First-principles data

We ran r2SCAN+rVV10 on AgZnInTe3 in Cm and found that its cell volume (12 atoms) is 379.0 Å³.
We ran r²SCAN on Ca$_2$F$_2$S in I4/mmm and found that its cell volume V is 164.5 Å³ and its number of atoms in the cell is 10.
We ran PBEsol on CuIn$_4$ in I4/mmm and found that its volume of the unit cell is 220.0 Å³ and its number of atoms in the cell is 10.
When LaPdSn in Pnma is calculated with PET-OMAD-S (machine-learned potential), the unit cell volume (Z = 4) is 282.5 Å³.
When K3U4O13 in I4/mmm is calculated with r²SCAN, the cell volume V (Z = 2) is 604.8 Å³.
We ran LAK on In$_2$Pt in Fm$\bar{3}$m and found that its unit-cell volume (12 atoms) is 278.9 Å³.
We ran rSCAN on Pb2Hf2ZrO8 in C2/m and found that its unit cell volume (Z = 2) is 410.4 Å³.
When CuPt-ordered In2AsSb in R3m is calculated with PBEsol, the volume of the unit cell (hexagonal axes) is 377.0 Å³ and the number of formula units Z is 3.
We ran PBEsol on GeSi$_{11}$ in Cm and found that its cell volume is 487.6 Å³, its number of atoms in the cell is 24 and its volume per atom is 20.32 Å³.
We ran PBE+D3(BJ) on MoSeTe in P3m1 and found that its volume of the unit cell (Z = 4) is 262.2 Å³ and its volume per atom is 21.85 Å³.
When CsKSSr$_2$Te$_2$ in Cm is calculated with PET-MAD-S 1.6 (machine-learned potential), the volume of the unit cell is 560.1 Å³, the number of formula units Z is 2 and the volume per atom is 40.01 Å³.
When Au$_3$InSn$_4$ in P$\bar{3}$m1 is calculated with PBEsol, the volume of the conventional unit cell (16 atoms) is 385.7 Å³ and the volume per atom is 24.11 Å³.
We ran PBEsol on As$_3$Ba$_2$PRu$_4$ in Amm2 and found that its volume of the unit cell is 406.8 Å³ and its number of formula units Z is 2.
When As$_2$CdK$_4$ in R$\bar{3}$m is calculated with HSE06+D3, the unit cell volume (hexagonal axes) is 755.8 Å³ and the number of formula units Z is 3.
We ran SevenNet-0 (machine-learned potential) on AlAuSSe in P2 and found that its unit cell volume (8 atoms) is 167.9 Å³.
When Ca$_2$GaRu in R3m is calculated with HSE03, the volume of the unit cell (hexagonal axes, 12 atoms) is 343.3 Å³.
When Cd3Hg2S3Se2 in R3m is calculated with Stillinger-Weber (force field), the unit-cell volume (hexagonal axes) is 783.1 Å³ and the number of formula units Z is 3.
We ran PBEsol on cotunnite-type PbBr2 in Pnma and found that its unit cell volume (Z = 4) is 357.7 Å³.
When 1T-RhTe2 in P-3m1 is calculated with r2SCAN+rVV10, the volume of the conventional unit cell (Z = 1) is 71.97 Å³.
When BiLaO$_6$Sc$_2$ in R32 is calculated with PBE, the conventional cell volume (hexagonal axes) is 405.7 Å³, the number of formula units Z is 3 and the volume per atom is 13.52 Å³.
We ran OFR2 on AlNiY in P$\bar{6}$2m and found that its volume of the conventional unit cell (Z = 3) is 159.2 Å³ and its volume per atom is 17.69 Å³.
We ran PET-OMat-S (machine-learned potential) on PtNiGe2 in Pmc21 and found that its volume of the unit cell (Z = 2) is 121.9 Å³ and its volume per atom is 15.23 Å³.
When C$_3$NZr$_4$ in Pm$\bar{3}$m is calculated with PET-MAD-S 1.6 (machine-learned potential), the volume of the conventional unit cell (8 atoms) is 102.9 Å³.
We ran MACE-MPA-0 (machine-learned potential) on Cl$_5$Cs$_2$MoO in I4mm and found that its cell volume is 564.9 Å³, its number of formula units Z is 2 and its volume per atom is 31.38 Å³.
When GeS$_5$Sn$_4$ in I4 is calculated with SevenNet-l3i5 (machine-learned potential), the volume of the unit cell is 489.1 Å³ and the number of formula units Z is 2.
When La2YIr3Sn3 in Amm2 is calculated with PBE, the unit cell volume (Z = 2) is 409.3 Å³.
We ran r²SCAN on AlCo$_2$O$_4$ spinel and found that its unit-cell volume is 546.1 Å³ and its number of formula units Z is 8.
We ran LDA on BN in P-6m2 and found that its cell volume V is 34.00 Å³ and its number of atoms in the cell is 4.
We ran r2SCAN+U on Na2GaMoO4 in R-3m and found that its volume of the unit cell (hexagonal axes, 24 atoms) is 261.1 Å³.
When Cu$_{16}$Rh$_4$Ta$_3$Ti in P$\bar{4}$3m is calculated with r²SCAN, the conventional cell volume is 302.1 Å³ and the number of formula units Z is 1.
We ran PBEsol on AgCuSc$_2$ in Cmcm and found that its volume of the conventional unit cell (Z = 4) is 288.0 Å³ and its volume per atom is 18.00 Å³.
We ran r²SCAN on Ti2TaO2N in Pm and found that its cell volume V (6 atoms) is 64.44 Å³.